Simulation summary

Cu$_5$As (space group Cmmm) by r²SCAN -> unit-cell volume (12 atoms) 147.4 Å³